1. Hg$_2$Nb$_2$O$_7$ pyrochlore: r2SCAN unit cell volume 1152 Å³, number of atoms in the cell 88
2. NiAu$_4$Cu$_5$ in P4/mmm, #123: r2SCAN unit-cell volume 137.9 Å³, number of atoms in the cell 10
3. NbCuNi6 in Cmmm: BEEF-vdW volume of the unit cell (16 atoms) 191.5 Å³
4. half-Heusler TiNiSn in F-43m: vdW-DF3-opt2 cell volume V (Z = 4) 206.0 Å³
5. Ga2Al2SbP3 in P3m1: PET-OMAD-S (machine-learned potential) unit cell volume 177.5 Å³, number of formula units Z 1
6. TiTaMnFe in F-43m, #216: r2SCAN volume of the unit cell (Z = 4) 214.7 Å³
7. In$_2$TaNbO$_8$ in P2, #3: r2SCAN+D3(BJ) unit cell volume 144.0 Å³, number of formula units Z 1, volume per atom 12.00 Å³
8. Sc$_6$Zn$_6$SnPb$_2$ in C2/m, #12: r2SCAN unit cell volume (Z = 2) 589.9 Å³